{"formula": "Mg4Ni3Sn8", "sg": "P-4m2", "xc": "DFT-r2SCAN", "energy above hull (E_hull) [meV atom⁻¹]": 103, "cohesive energy [eV/atom]": 3.21, "density of states at the Fermi level [per eV per atom]": 0.48, "γ_bare [mJ/(mol K²)]": 16.9, "ρ [g/cm^3]": 6.29, "spin-orbit-corrected formation energy per atom [eV/atom]": -0.086}
{"formula": "hexagonal Ni2SnTe2", "sg": "P6_3/mmc", "xc": "r2SCAN+rVV10", "energy above hull (E_hull) [meV atom⁻¹]": 0.0, "cohesive energy [eV/atom]": 3.94, "density of states at the Fermi level [per eV per atom]": 0.61, "γ_bare [mJ/(mol K²)]": 7.20, "ρ [g/cm^3]": 7.90, "spin-orbit-corrected formation energy per atom [eV/atom]": -0.281}
{"formula": "VAl5", "sg": "P6322", "xc": "DFT-r2SCAN", "energy above hull (E_hull) [meV atom⁻¹]": 50, "cohesive energy [eV/atom]": 3.95, "density of states at the Fermi level [per eV per atom]": 0.47, "γ_bare [mJ/(mol K²)]": 6.60, "ρ [g/cm^3]": 3.41}
{"formula": "orthorhombic MnPd6Ga5", "sg": "Cmmm", "xc": "DFT-r2SCAN", "energy above hull (E_hull) [meV atom⁻¹]": 65, "cohesive energy [eV/atom]": 4.07, "density of states at the Fermi level [per eV per atom]": 0.34, "γ_bare [mJ/(mol K²)]": 9.7, "ρ [g/cm^3]": 9.90}
{"formula": "tetragonal MnAu4Al2", "sg": "I4/mmm", "xc": "DFT-r2SCAN", "energy above hull (E_hull) [meV atom⁻¹]": 51, "cohesive energy [eV/atom]": 3.76, "density of states at the Fermi level [per eV per atom]": 0.30, "γ_bare [mJ/(mol K²)]": 4.90, "ρ [g/cm^3]": 12.23, "spin-orbit-corrected formation energy per atom [eV/atom]": -0.326}
{"formula": "hexagonal Sc3Ru3BP2", "sg": "P-62m", "xc": "DFT-r2SCAN", "energy above hull (E_hull) [meV atom⁻¹]": 0.0, "cohesive energy [eV/atom]": 6.03, "density of states at the Fermi level [per eV per atom]": 0.19, "γ_bare [mJ/(mol K²)]": 3.96, "ρ [g/cm^3]": 6.69}
{"formula": "cubic Ti6Au2ON", "sg": "Fm-3m", "xc": "DFT-r2SCAN", "energy above hull (E_hull) [meV atom⁻¹]": 0.0, "cohesive energy [eV/atom]": 5.55, "density of states at the Fermi level [per eV per atom]": 0.42, "γ_bare [mJ/(mol K²)]": 9.9, "ρ [g/cm^3]": 8.47, "spin-orbit-corrected formation energy per atom [eV/atom]": -1.311}
{"formula": "orthorhombic Li4Sr2PbGe", "sg": "Pmm2", "xc": "DFT-r2SCAN", "energy above hull (E_hull) [meV atom⁻¹]": 7, "cohesive energy [eV/atom]": 2.57, "density of states at the Fermi level [per eV per atom]": 0.11, "γ_bare [mJ/(mol K²)]": 2.00, "ρ [g/cm^3]": 4.01, "spin-orbit-corrected formation energy per atom [eV/atom]": -0.505}